{"formula": "Zr6RhGe2", "sg": "No. 189", "xc": "r2SCAN", "imaginary part of the dielectric constant due to interband transitions at 3 eV": 14, "imaginary part of the dielectric constant due to interband transitions at 5 eV": 11}